Simulation summary

formula & symmetry & case & functional & remark & result \\
\hline
Au$_2$Ga$_2$Se$_3$S & C2 & - & r2SCAN+SOC & - & spin-orbit-induced spin splitting in the valence band 170 meV; spin-orbit-induced spin splitting in the conduction band 17 meV; linear spin-splitting coefficient of the conduction band 0.33 eV Å \\
Sc10Ga3Sb3 & P-62m & - & r2SCAN & - & shear modulus of elasticity 58.3 GPa; Young's modulus 141 GPa; Poisson's ratio 0.21; mass per unit volume 4.85 g/cc; bulk modulus (K) 78.7 GPa; universal anisotropy index (5G_V/G$_R$ + K$_V$/K$_R$ − 6) 0.06 \\
Pm-3m NdHg(110) on P4/nmm LaOCl(001) & - & - & r2SCAN+rVV10 & this method failed a lab check: work of separation & work of separation W$_{sep}$ 0.505 J/m^2 \\
TaW$_3$S$_8$ & Imm2 & pressurized to 3 GPa & r2SCAN+D3(BJ) & - & electronic DOS in a window of about ±0.4 eV centered on the Fermi energy 0.223 states/eV per atom \\
Zr$_3$PbO$_8$ & C222 & - & r2SCAN & - & ΔH$_f$ -2.98 eV per atom \\
Ca$_2$Zn$_2$Sn & Cmmm & - & r2SCAN & - & magnitude of e²qQ/h at the Zn site 17.4 MHz; max. NQR freq. (Zn) 4.64 MHz; EFG tensor eigenvalue V$_{zz}$ for Sn -18.0 ×10²¹ V/m²; EFG asymmetry parameter η at the Sn site 0.81 \\
Rb2BaZn2O4 & C2/m & - & r2SCAN & - & ΔH$_f$ -1.76 eV per atom \\
pyrite-type SiN$_2$ & - & - & r2SCAN & - & mass per unit volume 4.26 g/cc; decomposition energy (negative if stable) 375 meV atom⁻¹; E$_{coh}$ per atom 5.37 eV per atom \\
PbFe$_3$(PO$_4$)(SO$_4$)(OH)$_6$ & R3m & - & r2SCAN+U & - & Curie–Weiss temperature -392 K \\
ScZrIr2 & Fm-3m & - & SevenNet-l3i5 (machine-learned potential) & - & lowest zone-centre optic mode frequency (negative when imaginary) -44.75 1/cm \\
AgBi$_2$RuO$_8$ & Cmmm & absolute temperature 300 K & r2SCAN & metallic, and in good metals electrons carry most of the heat; the lattice part leaves out scattering by electrons, so may be too high & lattice thermal conductivity κ$_L$ of an individual 100 nm crystallite along the a axis 6.3 W m⁻¹ K⁻¹; single-grain lattice thermal conductivity κ$_l$ (b axis, 100 nm grain) 4.8 W m⁻¹ K⁻¹; κ$_L$ along c in a single 100 nm grain 5.2 W m⁻¹ K⁻¹ \\
ZrGe3Si2N8 & R-3m & - & r2SCAN & - & lowest zone-centre optic mode frequency (negative when imaginary) 84.90 1/cm; Tr(κ$_L$)/3 at 300 K 8.676 W m⁻¹ K⁻¹; in-plane (⊥ c) lattice thermal conductivity at 300 K 8.083 W m⁻¹ K⁻¹; lattice thermal conductivity in the c direction at 300 K 9.861 W m⁻¹ K⁻¹; direction-averaged lattice contribution to the thermal conductivity at 300 K with every element isotopically pure 8.874 W m⁻¹ K⁻¹ \\